DFT results

Compound; Space group; System; Functional; Result
Co8Rh2Pt; C2/m; -; r2SCAN meta-GGA; "first-neighbor distance r(Co–Co) 2.47 Å; NN Co–Rh separation 2.53 Å; NN Co–Pt separation 2.57 Å"
C10H20O3S2; P-1; -; r²SCAN+rVV10; "⟨V_Bader⟩(C) 7.9 Å^3; ⟨V_Bader⟩(H) 6.3 Å^3; ⟨V_Bader⟩(O) 13.5 Å^3; ⟨V_Bader⟩(S) 26.0 Å^3"
NbO2F; P212121; -; r2SCAN meta-GGA; "density-of-states mass of conduction electrons 2.7 m0; Nc at 300 K 1.1e+20 per cm³; CB1–CB2 separation 0.00 eV; effective mass of holes 6.2 m0; hole DOS effective mass 9.8 m0; effective density of states in the valence band at 300 K 7.7e+20 per cm³"
CeMg2P2; P-3m1; -; r2SCAN meta-GGA; "average QTAIM charge of Ce 1.50 e; average QTAIM charge of Mg 1.60 e; average QTAIM charge of P -2.35 e"
Ca3RhO6; R-3; -; r2SCAN meta-GGA; "n(Rh 4d) per atom summed over filled states 6.4; mean energy of the filled rhodium 4d states measured from the valence band edge -4.67 eV; n(O 2p) per atom summed over filled states 5.1; mean energy of the filled oxygen 2p states measured from the valence band edge -1.75 eV"
Y5Pd4Pt; P4/mmm; -; r2SCAN meta-GGA; "Re(ε) at 633 nm -6.3; absorptive part ε2 of the complex permittivity for 633 nm light 9.3"
Ba8Au5Ge; I-4; -; r2SCAN meta-GGA; "Ba 5d PDOS at EF (states/eV/Ba atom) 0.84; Au 5d PDOS at EF (states/eV/Au atom) 0.034; Ge 4s PDOS at EF (states/eV/Ge atom) 0.012; Ge 4p PDOS at EF (states/eV/Ge atom) 0.86"
Al2Ga2BP5; R3m; R3m ordered phase, 0% dissimilar pairs; HSE06 hybrid DFT; energy measured from that of the R3m ordering with an unlike-pair fraction of 43% 0.541 meV per atom
Hf4C2BiAs; P-6m2; -; r2SCAN meta-GGA; "G-modulus 83.0 GPa; Young's modulus 210 GPa; Poisson's ratio (μ) 0.27; ρ 12.5 g/cc; modulus of hydrostatic compression 151 GPa; universal anisotropy index A^U 0.04"
Au2InTe3; Cc; -; r²SCAN+rVV10; "elastic constant C44 8.5 GPa; elastic constant C55 11.4 GPa; elastic constant C66 14.7 GPa; elastic constant C15 6.6 GPa; elastic constant C25 -6.0 GPa; elastic constant C35 -0.9 GPa"
Co2NiCu; P21/m; -; EAM (force field); mean atomic volume 11.2 Å3/atom
Cd2Hg2ZnS5; I-4m2; -; MACE-MPA-0 (machine-learned potential); mean atomic volume 25.3 Å3/atom